Computed values

* AgBC4N4 [P-43m]: r²SCAN + SOC Δ$_{SO}$ 0.19 eV, spin splitting of the valence band 2 meV, spin-orbit-induced spin splitting in the conduction band 0.00 meV